Calculated properties

According to GGA-PBEsol, NiCrSb2 (P63/mmc) (remark: not the ground state) has a unit-cell volume (8 atoms) of 144.0 Å³ and a volume per atom of 18.00 Å³.
According to rev-vdW-DF2, LiNbO<sub>2</sub> (P6<sub>3</sub>/mmc, no. 194) has a unit cell volume (Z = 2) of 76.40 Å³.
According to r2SCAN meta-GGA, CaAcSi (P63/mmc) has a volume of the conventional unit cell of 177.5 Å³, a number of formula units Z of 2 and a volume per atom of 29.59 Å³.
According to HSE06 hybrid DFT, rutile-type IrO<sub>2</sub> has a unit cell volume of 62.68 Å³ and a number of atoms in the cell of 6.